Simulation summary

- HgAs2 [Pna21], on the lattice of ZnAs2: LAK (remark: doubtful) m$_h$* (harmonic average over directions) 0.340 m0
- Mg$_2$Zn$_3$S$_4$Te [#160]: TASK m$_h$* (harmonic average over directions) 0.453 m0, 50th-percentile optical transition energy 7.810 eV
- KTlZn$_2$As$_2$ [#164]: SCAN m$_h$* (harmonic average over directions) 0.119 m0
- Na$_2$LiRh$_3$S$_6$ [#148]: HSE12s m$_h$* (harmonic average over directions) 1.647 m0, Hill shear modulus 41.61 GPa, aggregate Young's modulus Y (VRH) 105.9 GPa, highest Gamma-point phonon wavenumber of the calculated cell 359.3 cm-1, energy relative to the composition-weighted average of LiRhS$_2$ and NaRhS$_2$ in their P$\bar{3}$m1 forms 12.47 meV atom⁻¹, Hill-averaged Poisson ratio 0.273
- ordered MgS$_{0.6}$Te$_{0.4}$ [#44]: PBEsol+D3(BJ) m$_h$* (harmonic average over directions) 0.579 m0
- K$_2$NaGaI$_4$ [#10]: PBEsol (remark: doubtful) m$_h$* (harmonic average over directions) 1.892 m0
- SnPbMg$_2$Se$_2$Te$_2$ [#156], (0001)-plane biaxial strain: -3%, cell clamped out of plane: WC m$_h$* (harmonic average over directions) 0.562 m0, E(ε) − E(0) 15.22 meV atom⁻¹, ⟨σ$_∥$⟩ (tension positive) -2.764 GPa
- Ba2BiTaO6 [C2/m], -1.5% biaxial strain in the (010) plane: r²SCAN m$_h$* (harmonic average over directions) 0.399 m0, E(ε) − E(0) 6.114 meV atom⁻¹, ⟨σ$_∥$⟩ (tension positive) -3.991 GPa
- CsRbMg$_2$Bi$_2$ [#99]: optB88-vdW m$_h$* (harmonic average over directions) 0.407 m0
- RbNaAg$_4$Au$_2$S$_4$ [#12]: AM05 m$_h$* (harmonic average over directions) 0.596 m0
- NaGaSe2 [I-42d]: LDA m$_h$* (harmonic average over directions) 0.424 m0
- ordered GaSe$_{0.625}$S$_{0.375}$ [#156]: r2SCAN+D4 m$_h$* (harmonic average over directions) 0.398 m0
- TiPtO4 [C2/m]: LDA m$_h$* (harmonic average over directions) 1.805 m0
- Mg2Zn3S2Se3 [Imm2], -1% biaxial strain in the (010) plane: r²SCAN m$_h$* (harmonic average over directions) 0.556 m0, E(ε) − E(0) 1.630 meV atom⁻¹, ⟨σ$_∥$⟩ (tension positive) -1.155 GPa
- MgZn4Se2Te3 [R3m]: PBEsol+D3 m$_h$* (harmonic average over directions) 0.251 m0
- Zn$_2$Sn$_2$GeO$_8$ [#12]: LDA m$_h$* (harmonic average over directions) 2.453 m0
- Hf$_2$SiGeO$_8$ [#13], 2/2 superlattice: PBEsol m$_h$* (harmonic average over directions) 2.460 m0
- aluminum oxide (Al$_2$O$_3$) [#12]: r²SCAN m$_h$* (harmonic average over directions) 1.429 m0
- K$_2$HSCl [#11]: LDA m$_h$* (harmonic average over directions) 1.549 m0
- C$_2$H$_2$BClF$_3$N [#2]: r2SCAN+D3(BJ)-ATM (remark: doubtful) m$_h$* (harmonic average over directions) 5.254 m0
- Li$_2$MgSiS$_4$ [#82], (001) biaxial strain, ε = -1%: HSE06 (remark: doubtful) m$_h$* (harmonic average over directions) 1.432 m0
- orthorhombic germanium selenide: TM m$_h$* (harmonic average over directions) 1.260 m0
- Bi$_2$SbAsS$_6$Se$_2$ [#1], using the In$_2$SbAsS$_6$Se$_2$ cell parameters: PBEsol m$_h$* (harmonic average over directions) 0.522 m0
- TlAlPAs [Cm]: r²SCAN m$_h$* (harmonic average over directions) 0.142 m0
- Mg$_2$ZnSTe$_2$ [#44]: MS2 m$_h$* (harmonic average over directions) 0.444 m0
- MgSnCl$_6$ [#148]: GLLB-SC m$_h$* (harmonic average over directions) 1.219 m0
- CuAgBi$_2$O$_4$ [#12]: r2SCAN+rVV10 (remark: doubtful) m$_h$* (harmonic average over directions) 2.361 m0
- Ca$_2$SeH$_2$ [#164]: PBEsol m$_h$* (harmonic average over directions) 0.438 m0, Hill shear modulus 32.49 GPa, aggregate Young's modulus Y (VRH) 79.38 GPa, C11 83.34 GPa, C12 23.24 GPa
- zircon-type BVO, (001)-plane biaxial strain: +2.4%, cell clamped out of plane: r²SCAN m$_h$* (harmonic average over directions) 0.916 m0, E(ε) − E(0) 10.93 meV atom⁻¹, ⟨σ$_∥$⟩ (tension positive) 5.065 GPa
- scandium niobate (ScNbO$_4$) [#65]: PBEsol m$_h$* (harmonic average over directions) 2.071 m0, Hill shear modulus 92.24 GPa, aggregate Young's modulus Y (VRH) 239.7 GPa, Hill-averaged Poisson ratio 0.299, polycrystalline longitudinal sound velocity 8.236 km/s
- RbYIn$_2$Br$_6$ [#146], using the RbYIn$_2$Cl$_6$ cell parameters: r²SCAN (remark: doubtful: it relaxed to a cell whose proportions differ from the given one's by over 8%) m$_h$* (harmonic average over directions) 1.620 m0
- C$_{22}$H$_{10}$Cl$_4$N$_2$ [#2], at p = 1.5 GPa: r2SCAN+rVV10 (remark: doubtful) m$_h$* (harmonic average over directions) 1.719 m0